LiLaCu2O5 (space group P-1, no. 2) by r2SCAN+rVV10 => modulus of rigidity (G) 46 GPa, Young's modulus E 121 GPa
Ca2Ir2Ge (space group Immm) by r2SCAN+rVV10 => calculated electronic band gap 0.00 eV
Li3U4O12 (space group R3) by DFT-r2SCAN (remark: the magnetic order is undecided) => maximum on-site magnetic moment 0.91 Bohr magnetons, saturation magnetisation μ_0M_s 0.05 T, FM stabilisation energy against the most favourable competing order -4 meV per magnetic atom
pyrochlore Lu2V2O7 by DFT-HSE06 => cell volume per atom 11.0 Å^3/atom